Within r2SCAN+U, Ca16MnV15O48 (space group P-1, triclinic) is found to have a unit cell volume (80 atoms) of 857.6 Å³.
Within WC, InHBr2 (space group I4/mcm) is found to have a unit cell volume (Z = 4) of 419.7 Å³.
Within r2SCAN+rVV10, CsHgBrCl2 (space group I4/mcm) is found to have a unit cell volume (20 atoms) of 637.0 Å³.
La2AgZnSb4 (space group P-4m2, tetragonal) was studied in PET-OMAD-S (machine-learned potential), where its unit cell volume (Z = 1) equals 201.5 Å³.